According to r2SCAN+rVV10, LaAlBi2 [No. 191] has an energy above hull of 42 meV/atom, a cohesive energy of 3.89 eV/atom, a states at Fermi level of 0.26 per eV per atom, an unenhanced Sommerfeld coefficient of 2.48 mJ/(mol K²), a density of 8.18 g/cm³ and a formation energy with spin-orbit coupling of -0.611 eV/atom. At the DFT-r2SCAN level, K2IrOs3O12 [No. 5] shows an energy above hull of 39 meV/atom, a cohesive energy of 4.99 eV/atom, a states at Fermi level of 0.33 per eV per atom, an unenhanced Sommerfeld coefficient of 13.9 mJ/(mol K²), a density of 6.68 g/cm³ and a formation energy with spin-orbit coupling of -1.268 eV/atom.